Bi$_{2}$Te$_{3}$O$_{10}$ in C2/c, -2.25% isotropic strain within the (001) plane; DSH; calculated band gap E$_{g}$ 4.77 eV
(100) Ta$_{2}$NbGa$_{2}$ surface in P4/mbm, film 6.8 angstroms in thickness; DFT-LDA; calculated band gap E$_{g}$ 0.00 eV